DFT results

With r2SCAN+D4, we obtain for MoTe<sub>3</sub> (Imm2) a ρ<sub>calc</sub> of 5.14 g/cc, an energy relative to the most stable decomposition products of 354 meV per atom and a N(E<sub>F</sub>) of 0.53 per eV per atom. Calculations on Mn<sub>2</sub>FeSi (F-43m) with r²SCAN yield a ρ<sub>calc</sub> of 7.13 g/cc, a cohesive energy of the solid of 4.17 eV per atom and a N(E<sub>F</sub>) of 0.39 per eV per atom. With GGA-PBE, we obtain for LiBiS<sub>2</sub> (R-3m) a ρ<sub>calc</sub> of 5.34 g/cc, an energy relative to the most stable decomposition products of -16 meV per atom and a cohesive energy of the solid of 3.31 eV per atom. Calculations on tetragonal tantalum oxyphosphate with r2SCAN+rVV10 yield a ρ<sub>calc</sub> of 5.96 g/cc, an energy relative to the most stable decomposition products of -170 meV per atom and a cohesive energy of the solid of 6.56 eV per atom. Calculations on calcium fluoroberyllate (Cmcm) with r²SCAN yield a ρ<sub>calc</sub> of 2.91 g/cc, an energy relative to the most stable decomposition products of 14 meV per atom and a cohesive energy of the solid of 5.46 eV per atom. Calculations on Lu<sub>2</sub>Au (Pnma) with r²SCAN yield a ρ<sub>calc</sub> of 12.51 g/cc, an energy relative to the most stable decomposition products of -86 meV per atom, a cohesive energy of the solid of 4.74 eV per atom and a N(E<sub>F</sub>) of 0.53 per eV per atom. Calculations on MnZr<sub>6</sub>I<sub>12</sub> (R-3) with r2SCAN+U+rVV10 yield a ρ<sub>calc</sub> of 5.52 g/cc and an energy relative to the most stable decomposition products of 59 meV per atom. With r2SCAN+D4, we obtain for NH<sub>3</sub>S<sub>2</sub>Cl<sub>2</sub> (P1) a ρ<sub>calc</sub> of 1.76 g/cc and an energy relative to the most stable decomposition products of 123 meV per atom. With GGA-PBEsol, we obtain for Ba<sub>2</sub>Nb<sub>2</sub>O<sub>7</sub> (Ima2) a ρ<sub>calc</sub> of 5.85 g/cc. Calculations on TlPbSeBr (P4/mmm) with optB86b-vdW yield a ρ<sub>calc</sub> of 7.43 g/cc and an energy relative to the most stable decomposition products of 115 meV per atom. With GGA-PBEsol, we obtain for MoW<sub>2</sub> (I4/mmm) a ρ<sub>calc</sub> of 16.49 g/cc, an average nearest-neighbor distance ⟨d<sub>NN</sub>⟩ of 2.723 Å, an a of 3.145 Å, a c-axis lattice parameter of 9.438 Å and a ⟨d<sub>NN</sub>⟩ (Mo site, 8-fold coordination) of 2.723 Å. With r²SCAN, we obtain for Ni4B3 (Pnma) a ρ<sub>calc</sub> of 7.72 g/cc, an energy relative to the most stable decomposition products of -19 meV per atom, a cohesive energy of the solid of 5.57 eV per atom and a N(E<sub>F</sub>) of 0.40 per eV per atom. Experimentally, Ni4B3 (Pnma) has a density of 7.55 g/cm³ (o-Ni4B3, orthorhombic). With r2SCAN+rVV10, we obtain for InSnCl<sub>3</sub> (Cmcm) a ρ<sub>calc</sub> of 3.91 g/cc, an energy relative to the most stable decomposition products of 75 meV per atom and a cohesive energy of the solid of 3.10 eV per atom. Calculations on FePd<sub>2</sub>Au (P4/mmm) with r²SCAN yield a ρ<sub>calc</sub> of 12.88 g/cc, a cohesive energy of the solid of 4.21 eV per atom and a N(E<sub>F</sub>) of 0.35 per eV per atom. Calculations on Y<sub>2</sub>SnCl<sub>2</sub> (R-3m) with r2SCAN+rVV10 yield a ρ<sub>calc</sub> of 4.31 g/cc, an energy relative to the most stable decomposition products of 87 meV per atom, a cohesive energy of the solid of 4.75 eV per atom and a N(E<sub>F</sub>) of 0.16 per eV per atom. Calculations on BaZn<sub>2</sub> (Imma) with r²SCAN yield a ρ<sub>calc</sub> of 5.77 g/cc, an energy relative to the most stable decomposition products of 27 meV per atom, a cohesive energy of the solid of 1.86 eV per atom and a N(E<sub>F</sub>) of 0.53 per eV per atom. Calculations on ordered Hf<sub>0.5</sub>Ti<sub>1.5</sub>As (I4mm) with r²SCAN yield a ρ<sub>calc</sub> of 7.86 g/cc, a cohesive energy of the solid of 5.31 eV per atom and a N(E<sub>F</sub>) of 0.50 per eV per atom. With r2SCAN+rVV10, we obtain for Pb<sub>3</sub>AlF<sub>9</sub> (R-3) a ρ<sub>calc</sub> of 7.24 g/cc and a cohesive energy of the solid of 4.59 eV per atom. With r2SCAN+rVV10, we obtain for BaUOsO7 (Cmcm) a ρ<sub>calc</sub> of 8.10 g/cc, an energy relative to the most stable decomposition products of 73 meV per atom and a cohesive energy of the solid of 6.13 eV per atom. With r²SCAN, we obtain for NaTaS<sub>2</sub> (P6<sub>3</sub>/mmc) a ρ<sub>calc</sub> of 6.33 g/cc, an energy relative to the most stable decomposition products of 9 meV per atom and a cohesive energy of the solid of 5.10 eV per atom. Calculations on VFe2B2 (P-4m2) with r²SCAN yield a ρ<sub>calc</sub> of 6.56 g/cc, an energy relative to the most stable decomposition products of 28 meV per atom, a cohesive energy of the solid of 5.76 eV per atom and a N(E<sub>F</sub>) of 0.38 per eV per atom. With r²SCAN, we obtain for BaMgPb (P4/nmm) a ρ<sub>calc</sub> of 5.99 g/cc, an energy relative to the most stable decomposition products of -89 meV per atom, a cohesive energy of the solid of 2.83 eV per atom and a N(E<sub>F</sub>) of 0.08 per eV per atom. Calculations on AlGeS3 (R-3) with r2SCAN+D4 yield a ρ<sub>calc</sub> of 3.27 g/cc and an energy relative to the most stable decomposition products of 47 meV per atom. Calculations on ordered Sn<sub>0.5</sub>Ge<sub>0.5</sub>Te (R3m) with r2SCAN+rVV10 yield a ρ<sub>calc</sub> of 6.29 g/cc.